First-principles data

CeNi<sub>4</sub>Cd in F-43m, No. 216 | r²SCAN | field gradient Vzz (Ce) 0.00 ×10²¹ V/m² | field gradient Vzz (Ni) -3.72 ×10²¹ V/m² | field gradient's asymmetry (Ni) 0.00 | quadrupole coupling size (Ni) 14.6 MHz | highest NQR line (Ni) 7.29 MHz | field gradient Vzz (Cd) 0.00 ×10²¹ V/m²
Pd2ZnAl3 in P4/mmm | r²SCAN | field gradient Vzz (Pd) -2.60 ×10²¹ V/m² | field gradient's asymmetry (Pd) 0.00 | quadrupole coupling size (Pd) 41.5 MHz | highest NQR line (Pd) 12.4 MHz | field gradient Vzz (Zn) -3.58 ×10²¹ V/m² | field gradient's asymmetry (Zn) 0.00
K<sub>2</sub>NaVI<sub>6</sub> in R-3, No. 148 | r²SCAN+U+rVV10 | field gradient Vzz (K) 1.07 ×10²¹ V/m² | field gradient's asymmetry (K) 0.00 | quadrupole coupling size (K) 1.56 MHz | highest NQR line (K) 0.778 MHz | field gradient Vzz (Na) 0.147 ×10²¹ V/m² | field gradient's asymmetry (Na) 0.00
Y<sub>3</sub>AgSn<sub>3</sub> in C2/m, No. 12 | r²SCAN | field gradient Vzz (Ag) 4.14 ×10²¹ V/m² | field gradient's asymmetry (Ag) 0.24
Na<sub>2</sub>ClF in P4/nmm, No. 129 | r²SCAN | field gradient Vzz (Cl) -0.60 ×10²¹ V/m² | field gradient's asymmetry (Cl) 0.00 | quadrupole coupling size (Cl) 1.18 MHz | highest NQR line (Cl) 0.592 MHz | field gradient Vzz (F) -0.43 ×10²¹ V/m² | field gradient's asymmetry (F) 0.00
platinum diantimonide in Pnnm, No. 58 | r²SCAN | field gradient Vzz (Sb) 8.76 ×10²¹ V/m² | field gradient's asymmetry (Sb) 0.23 | quadrupole coupling size (Sb) 115 MHz | highest NQR line (Sb) 34.1 MHz
Ca<sub>3</sub>LaGa<sub>4</sub> in P4/mmm, No. 123 | r²SCAN | field gradient Vzz (La) -4.07 ×10²¹ V/m² | field gradient's asymmetry (La) 0.00 | quadrupole coupling size (La) 20.3 MHz | highest NQR line (La) 4.34 MHz | field gradient Vzz (Ga) 0.99 ×10²¹ V/m² | field gradient's asymmetry (Ga) 0.23
wurtz-stannite AgCd<sub>2</sub>GaS<sub>4</sub> | r²SCAN | field gradient Vzz (Ag) 2.47 ×10²¹ V/m² | field gradient's asymmetry (Ag) 0.13 | field gradient Vzz (Cd) 1.67 ×10²¹ V/m² | field gradient's asymmetry (Cd) 0.56 | field gradient Vzz (Ga) 0.26 ×10²¹ V/m² | field gradient's asymmetry (Ga) 0.95
La<sub>6</sub>SnAs<sub>4</sub> in Cmcm, No. 63 | r²SCAN+rVV10 | field gradient Vzz (Sn) -8.38 ×10²¹ V/m² | field gradient's asymmetry (Sn) 0.48
C<sub>8</sub>H<sub>12</sub>O<sub>8</sub>Si in P-42<sub>1</sub>c, No. 114 | r²SCAN+rVV10 | field gradient Vzz (Si) 0.78 ×10²¹ V/m² | field gradient's asymmetry (Si) 0.00
C<sub>6</sub>H<sub>16</sub>I<sub>4</sub>N<sub>2</sub>Pb in P2<sub>1</sub>/c, No. 14 | r²SCAN+rVV10 | field gradient Vzz (N) 1.67 ×10²¹ V/m² | field gradient's asymmetry (N) 0.30 | quadrupole coupling size (N) 0.825 MHz | highest NQR line (N) 0.680 MHz | field gradient Vzz (Pb) -12.5 ×10²¹ V/m² | field gradient's asymmetry (Pb) 0.28
Cu<sub>2</sub>CoCl<sub>5</sub> in Cm, No. 8 | r²SCAN+U+rVV10 | field gradient Vzz (Cu) -7.38 ×10²¹ V/m² | field gradient's asymmetry (Cu) 0.52 | quadrupole coupling size (Cu) 39.2 MHz | highest NQR line (Cu) 20.5 MHz | field gradient Vzz (Co) -7.30 ×10²¹ V/m² | field gradient's asymmetry (Co) 0.53
BaCa<sub>2</sub>F<sub>8</sub> in C2/m, No. 12 | r²SCAN | field gradient Vzz (Ba) 12.0 ×10²¹ V/m² | field gradient's asymmetry (Ba) 0.70 | quadrupole coupling size (Ba) 68.7 MHz | highest NQR line (Ba) 37.1 MHz | field gradient Vzz (Ca) 3.18 ×10²¹ V/m² | field gradient's asymmetry (Ca) 0.35
ZnCrP<sub>2</sub>O<sub>7</sub> in P2<sub>1</sub>/c, No. 14 | r²SCAN+U | field gradient Vzz (Zn) 7.20 ×10²¹ V/m² | field gradient's asymmetry (Zn) 0.26 | quadrupole coupling size (Zn) 21.3 MHz | highest NQR line (Zn) 6.29 MHz | field gradient Vzz (Cr) -5.62 ×10²¹ V/m² | field gradient's asymmetry (Cr) 0.48
HfNb in P4/nmm, No. 129 | r²SCAN | field gradient Vzz (Hf) -1.03 ×10²¹ V/m² | field gradient's asymmetry (Hf) 0.00 | quadrupole coupling size (Hf) 84.3 MHz | highest NQR line (Hf) 18.1 MHz | field gradient Vzz (Nb) 4.10 ×10²¹ V/m² | field gradient's asymmetry (Nb) 0.00
La<sub>2</sub>TaS<sub>6</sub> in P2<sub>1</sub>/c, No. 14 | r²SCAN | field gradient Vzz (La) 6.16 ×10²¹ V/m² | field gradient's asymmetry (La) 0.69 | quadrupole coupling size (La) 30.7 MHz | highest NQR line (La) 6.24 MHz | field gradient Vzz (Ta) 13.9 ×10²¹ V/m² | field gradient's asymmetry (Ta) 0.43
CeVSb<sub>3</sub> in Pbcm, No. 57 | r²SCAN+rVV10 | field gradient Vzz (V) -1.23 ×10²¹ V/m² | field gradient's asymmetry (V) 0.69 | quadrupole coupling size (V) 1.55 MHz | highest NQR line (V) 0.315 MHz
La<sub>6</sub>Rh<sub>3</sub>P in P2<sub>1</sub>/m, No. 11 | r²SCAN | field gradient Vzz (P) 1.46 ×10²¹ V/m² | field gradient's asymmetry (P) 0.02
Rb<sub>3</sub>BeF<sub>5</sub> in I4/mcm, No. 140 | r²SCAN | field gradient Vzz (Be) -0.016 ×10²¹ V/m² | field gradient's asymmetry (Be) 0.00 | quadrupole coupling size (Be) 0.021 MHz | highest NQR line (Be) 0.010 MHz
TbPdTl in P-62m, No. 189 | r²SCAN | field gradient Vzz (Tl) -18.5 ×10²¹ V/m² | field gradient's asymmetry (Tl) 0.28
SrCaNiSi in R3m, No. 160 | r²SCAN+rVV10 | field gradient Vzz (Sr) -3.81 ×10²¹ V/m² | field gradient's asymmetry (Sr) 0.00 | quadrupole coupling size (Sr) 28.1 MHz | highest NQR line (Sr) 4.68 MHz | field gradient Vzz (Ca) 0.04 ×10²¹ V/m² | field gradient Vzz (Ni) 3.38 ×10²¹ V/m²
SrPaNbO<sub>6</sub> in P-31c, No. 163 | r²SCAN | field gradient Vzz (Sr) 0.53 ×10²¹ V/m² | field gradient's asymmetry (Sr) 0.00 | quadrupole coupling size (Sr) 3.94 MHz | highest NQR line (Sr) 0.657 MHz | field gradient Vzz (Pa) 47.9 ×10²¹ V/m² | field gradient's asymmetry (Pa) 0.00
Hf2CoAl3 in P63/mmc | r²SCAN | field gradient Vzz (Hf) 0.67 ×10²¹ V/m² | field gradient's asymmetry (Hf) 0.00 | quadrupole coupling size (Hf) 54.4 MHz | highest NQR line (Hf) 11.7 MHz | field gradient Vzz (Co) 2.67 ×10²¹ V/m² | field gradient's asymmetry (Co) 0.00
Ta2MnCoIr2Zn2 in P-4m2 | r²SCAN | field gradient Vzz (Zn) 0.19 ×10²¹ V/m² | quadrupole coupling size (Zn) 0.570 MHz | highest NQR line (Zn) 0.159 MHz